* CdAg<sub>2</sub>GeS<sub>3</sub>Se in Cm: optPBE-vdW unit-cell volume 396.5 Å³, number of atoms in the cell 16